Simulation summary

ScNaCs₂P₂ (Ibam) was studied in r2SCAN+rVV10, where its E above hull equals 0.0 meV atom⁻¹, its E_coh equals 3.25 eV per atom and its crystal density equals 3.56 g/cc.
Within r2SCAN+rVV10 shifted to the HSE06 gap, SnZrSeS₃ (Pmn2₁) is found to have a long-wavelength refractive index of 2.93, an ε_inf of 8.60, an optical constant n at 589 nm of 3.34, a long-wavelength Δn of 0.413, a birefringence at 589 nm of 0.771 and a direct absorption edge (α = 1 μm⁻¹) of 1.50 eV.